DFT results

Crystal & Symmetry & Theory & Gap slope with pressure [meV/GPa] & Computed gap slope with log volume [eV] & Computed least direct gap slope with log volume [eV] & Log moment slope with log volume & Hydrostatic bulk modulus [GPa] \\
\hline
Mn2PdO6 & C2/m, monoclinic & r²SCAN+U+rVV10 & -20.6 & 0.99 & 1.17 & 0.12 & 47.9 \\